First-principles data

- rhombohedral Ba3RuFeO6 in R-3c: PBE+U (remark: another spin order may be lower) magnetic moment 6.00 μB per formula unit
- monoclinic SnW2O8 in C2/c: r2SCAN+U magnetic moment 0.00 μB/formula unit